BiY4As2Se (space group P2/m) was studied in r2SCAN+rVV10, where its free-carrier plasma frequency equals 3.60 eV, its √⟨v_F²⟩ equals 7.31 ×10⁵ m/s, its interconnect figure of merit ρλ equals 27.9 ×10⁻¹⁶ Ω m², its lowest free-carrier plasma energy equals 3.47 eV, its max. plasma freq. equals 3.68 eV and its ρλ along the most favorable axis equals 27.1 ×10⁻¹⁶ Ω m².
C11H14N2OS (space group P-1) was studied in r2SCAN+rVV10, where its hole mass 25° off the (010) normal equals 7.6 m_0 and its hole eff. mass (4° from [101]) equals 15 m_0.
Cu2BaSbAs (space group P4/nmm) was studied in r2SCAN, where its Sb 5p PDOS per atom integrated over occupied states equals 4.4, its mean energy of the filled antimony 5p states measured from the Fermi level equals -2.66 eV, its As 4s PDOS per atom integrated over occupied states equals 1.8, its mean energy of the filled arsenic 4s states measured from the Fermi level equals -10.83 eV, its As 4p PDOS per atom integrated over occupied states equals 4.0 and its mean energy of the filled arsenic 4p states measured from the Fermi level equals -3.12 eV.
KNa2Sb (space group R3m) was studied in OFR2, where its electron band mass equals 0.11 m_0.
Within r2SCAN + SOC, hole carriers in Bi3AsS6 (space group Cmc2_1) (remark: The undoped crystal's own electrons and holes change the coefficient by 10 μV/K or more up to 10¹⁸ per cm³ at 900 K, and the second set's often at heavier doping and lower temperature too. Those values hang on the gap, and on giving electrons and holes the same relaxation time. r2SCAN usually makes a gap too narrow. HSE06 gives these bands a gap of 1.38 eV) is found to have a maximum S²σ/τ at 300 K of 20 ×10¹⁰ W/(m K² s), a maximum S²σ/τ at 600 K of 28 ×10¹⁰ W/(m K² s) and a maximum S²σ/τ at 900 K of 31 ×10¹⁰ W/(m K² s).
F at the Te position in skutterudite Co2Ge3Te3 (Wyckoff site 18f, x = 0.02, y = 0.18, z = 0.33, optimal growth conditions for forming this defect) was studied in r2SCAN with HSE06 band edges (remark: further charges may be stable), where its formation energy with the Fermi level at midgap equals 2.19 eV.
Within r2SCAN+rVV10, Ba4SiAs4 (space group P-43n) (temp. 600 K) is found to have a lattice thermal conductivity (k_L) of 0.82 W/(m K), an isotope-pure lattice thermal conductivity (LTC) of 0.82 W/(m K), a polycrystalline lattice thermal conductivity (100 nm grain size) of 0.65 W/(m K), a phonon thermal diffusivity D_ph of 0.66 mm²/s, a volumetric heat capacity at constant volume of 1.25 MJ/(m³ K) and a heat-capacity-weighted anharmonic linewidth (% of frequency) of 4.5.
Within HISS, La2Ni2I (space group P-6m2) is found to have a near-Fermi-level density of states (DOS, window half-width ≈ 0.2 eV) of 0.494 states/eV per atom.
Al2Ga5La5 (space group C2/m) was studied in r2SCAN, where its aluminum electric field gradient (V_zz) equals -0.69 ×10²¹ V/m², its (V_xx − V_yy)/V_zz at the Al site equals 0.33, its modulus of the aluminum nuclear quadrupole coupling e²Qq/h equals 2.44 MHz and its highest Al NQR frequency equals 0.717 MHz.
Within r2SCAN, Mo3ZrB2C2 (space group Amm2) is found to have a G of 185 GPa, an E of 458 GPa, a Poisson's coefficient ν of 0.24, a ρ of 8.02 g/cm^3, a K of 290 GPa and an A_U of 0.16.
HgAgBr3 (space group Cmc2_1) was studied in r2SCAN+rVV10, where its volume per atom equals 29.1 Å^3/atom.
Within r2SCAN, Ni4Co15V (space group P4/mmm) is found to have a vanadium electric field gradient (V_zz) of -0.66 ×10²¹ V/m², a (V_xx − V_yy)/V_zz at the V site of 0.00, a modulus of the vanadium nuclear quadrupole coupling e²Qq/h of 0.825 MHz and a highest V NQR frequency of 0.177 MHz.
Y4GeSeS2 (space group P2/m) was studied in r2SCAN, where its volume per atom equals 23.0 Å^3/atom.
Ga2Zr5Sb (space group I4/mcm) was studied in r2SCAN, where its DOS(E_F) equals 0.95 per eV per atom.
VZrAs (space group Pnma) was studied in r2SCAN, where its free-carrier plasma frequency equals 1.24 eV, its √⟨v_F²⟩ equals 2.07 ×10⁵ m/s, its interconnect figure of merit ρλ equals 73.8 ×10⁻¹⁶ Ω m², its lowest free-carrier plasma energy equals 1.12 eV, its max. plasma freq. equals 1.42 eV and its ρλ along the most favorable axis equals 61.4 ×10⁻¹⁶ Ω m².
Within a model fitted to full electron-phonon transport (PBEsol, on bands fitted to HSE06's), Bi2BaO6 (space group P-31m) is found to have a maximum n-type power factor (direction-averaged, from a model fitted to full matrix elements) of 2.1 μW/(cm K²).
Within r2SCAN+rVV10, C28H40N2 (space group P-1) is found to have an electron mass parallel to the a-axis of 16 m_0.
GaCuAg4As (space group P4/mmm) was studied in SevenNet-0 (machine-learned potential) (remark: doubtful: it relaxed to a cell whose proportions differ from the given one's by over 8%), where its ΔE_f equals 0.04 eV per atom.
Within r2SCAN, RhPdCuSn (space group F-43m) is found to have a Pd–Cu nearest-neighbor distance of 2.69 angstrom and a Rh–Sn nearest-neighbor distance of 2.69 angstrom.
Within r2SCAN, YNiGa (space group Pnma) is found to have a SC gap of 0.14 meV, a superconducting London penetration depth of 69 nm, a coherence length of 380 nm, a renormalized Sommerfeld coefficient γ_0(1 + λ_ep) of 6.3 mJ/(K² mol of formula units), a Fermi-level density of states g(E_F) summed over spin of 0.59 per eV per atom and a plasma frequency of 3.5 eV.
Within BEEF-vdW, FeCaPbN2 (space group C2/m) is found to have a near-Fermi-level density of states (DOS, window half-width ≈ 0.2 eV) of 0.392 states/eV per atom, a spin polarization ratio near the Fermi energy of 25.69 % and a largest single-site spin moment (m_max) of 1.505 μB.
Within r2SCAN, RhNi2B (space group Cmcm) is found to have a Ni–B nearest-neighbor distance of 2.03 angstrom and a Rh–B nearest-neighbor distance of 2.16 angstrom.
Within r2SCAN, SrZnOSe (space group P63mc) (remark: without LO-TO splitting) is found to have an ω_max(Γ) of 604 cm^-1.
IrRhMg2O6 (space group R3) (temp. 600 K) was studied in r2SCAN, where its upper cut-off frequency enclosing 50% of the integrated spectral thermal conductivity κ(ω) equals 75 cm^-1 and its upper cut-off frequency enclosing 90% of the integrated spectral thermal conductivity κ(ω) equals 155 cm^-1.